Simulation summary

| Formula | Space group | measured | Theory | Result |
|---|---|---|---|---|
| orthorhombic Re4Tc | #63 | - | r2SCAN | density 19.17 g/cm³; energy above competing phases 2 meV/atom; cohesive energy 7.29 eV/atom; states at Fermi level 0.75 per eV per atom |
| tetragonal Ta11W3Pt2S2 | #99 | - | r2SCAN+rVV10 | density 16.40 g/cm³; cohesive energy 7.92 eV/atom; states at Fermi level 0.739 per eV per atom |
| monoclinic NiTa2Se2S3 | #12 | - | r2SCAN+rVV10 | density 7.53 g/cm³; energy above competing phases 68 meV/atom; cohesive energy 5.45 eV/atom; states at Fermi level 0.38 per eV per atom |
| tetragonal KAc2CuSe4 | #122 | - | r2SCAN+rVV10 | density 6.48 g/cm³; energy above competing phases 43 meV/atom; cohesive energy 4.74 eV/atom |
| hexagonal LaNi2 | #191 | - | r2SCAN | density 7.41 g/cm³; cohesive energy 4.68 eV/atom; states at Fermi level 0.439 per eV per atom |
| tetragonal Tl2ReBr6 | #87 | - | r2SCAN+rVV10 | density 6.64 g/cm³; energy above competing phases -81 meV/atom; cohesive energy 3.13 eV/atom |
| orthorhombic AlTiTaO6 | #43 | - | PBE | density 5.54 g/cm³; cohesive energy 6.91 eV/atom |
| monoclinic Cr2F5 | #15 | - | r2SCAN+rVV10 | density 3.80 g/cm³; energy above competing phases 39 meV/atom; cohesive energy 4.65 eV/atom |
| rhombohedral TlPb3F9 | #148 | - | r2SCAN+rVV10 | density 8.13 g/cm³; cohesive energy 3.91 eV/atom |
| hexagonal GdCuPb | #194 | - | r2SCAN | density 10.29 g/cm³; energy above competing phases 69 meV/atom; cohesive energy 4.00 eV/atom; states at Fermi level 0.20 per eV per atom |
| K2NiBr6 | P4/mnc | - | r2SCAN+rVV10 | density 4.08 g/cm³; energy above competing phases 40 meV/atom; cohesive energy 2.83 eV/atom |
| UPt2 | I4/mmm | - | r2SCAN | density 17.65 g/cm³; energy above competing phases -61 meV/atom; cohesive energy 6.57 eV/atom; states at Fermi level 0.56 per eV per atom |
| monoclinic BaBiTeS2 | #6 | - | r2SCAN+rVV10 | density 5.76 g/cm³; cohesive energy 3.83 eV/atom |
| CoCu | P4/mmm | - | r2SCAN | density 9.04 g/cm³; energy above competing phases 148 meV/atom; cohesive energy 4.16 eV/atom; states at Fermi level 0.43 per eV per atom |
| monoclinic Gd2Be2O5 | #15 | - | PBE | density 7.08 g/cm³; energy above competing phases 78 meV/atom; cohesive energy 6.44 eV/atom |
| cubic Ti6AgAu | #200 | - | r2SCAN | density 7.41 g/cm³; states at Fermi level 0.92 per eV per atom |
| orthorhombic ScIrSi | #62 | - | PBE | density 9.12 g/cm³; energy above competing phases -105 meV/atom; cohesive energy 6.48 eV/atom; states at Fermi level 0.31 per eV per atom |
| monoclinic KCN | #9 | KCN (cubic, Fm-3m): density = 1.52 g/cm³ (298 K) | r2SCAN | density 1.60 g/cm³; energy above competing phases 123 meV/atom; cohesive energy 4.79 eV/atom |
| BaAuIn2 | Cmcm | - | PBE | density 7.98 g/cm³; energy above competing phases 19 meV/atom; cohesive energy 2.92 eV/atom; states at Fermi level 0.53 per eV per atom |
| hexagonal RhTeCl | #194 | - | r2SCAN+rVV10 | density 5.98 g/cm³; energy above competing phases 29 meV/atom; cohesive energy 3.89 eV/atom |
| MnAsO4 | I41md | - | r2SCAN+rVV10 | density 5.53 g/cm³; energy above competing phases 65 meV/atom; cohesive energy 4.63 eV/atom |
| cubic Ba4Fe6O13 | #217 | - | r2SCAN+U | density 4.07 g/cm³; energy above competing phases 68 meV/atom |
| YbNiPH | P4/nmm | - | r2SCAN | density 8.44 g/cm³; energy above competing phases -33 meV/atom; cohesive energy 4.07 eV/atom; states at Fermi level 0.71 per eV per atom |
| rhombohedral AgNiF3 | #148 | - | r2SCAN+U | density 5.52 g/cm³; energy above competing phases 32 meV/atom |